First-principles data

Calculations on RbRa2Ni2F9 (R3m, no. 160) with r²SCAN+U yield an average self-force constant of Rb of 46 N/m, an average self-force constant of Ra of 101 N/m, an average self-force constant of Ni of 235 N/m and an average self-force constant of F of 85 N/m. Calculations on inverse perovskite Ba3SiO with r²SCAN+rVV10 yield an average self-force constant of Ba of 62 N/m, an average self-force constant of Si of 50 N/m and an average self-force constant of O of 58 N/m. Calculations on potassium hydroxide (KOH) (P21/c, no. 14) with r²SCAN yield an average self-force constant of K of 45 N/m, an average self-force constant of O of 290 N/m and an average self-force constant of H of 264 N/m. Calculations on Zn2PdO4 (P4122) with r²SCAN yield an average self-force constant of Zn of 154 N/m, an average self-force constant of Pd of 614 N/m and an average self-force constant of O of 218 N/m.